DFT-HSE06 gives Br6CsNiRh in P312 a calculated band gap of 3.09 eV.

DFT-r2SCAN gives AuC2SbZr4 in P-6m2 (remark: metallic, and in good metals electrons carry most of the heat) a bulk over shear modulus of 2.96, a longitudinal sound speed of 5.04 km/s, a transverse sound speed of 2.43 km/s, a mean sound speed of 2.74 km/s, a Debye temperature of 314 K and a minimum lattice thermal conductivity of 0.82 W/(m K).